* NbSn in P213, (100) surface: r2SCAN (remark: on (100), N next to Nb and Sn, H to Nb) r2SCAN energy of NH$_3$ fragments coadsorbed on neighboring sites -1.34 eV